Simulation summary

Fe₃MgO₁₂P₃ in P1 was studied in r2SCAN+U, where its net spin moment equals 0.00 μ_B/atom.

Within PET-MAD-S 1.6 (machine-learned potential), F₂RuY₂ in I4/mmm is found to have a B0 of 117 GPa.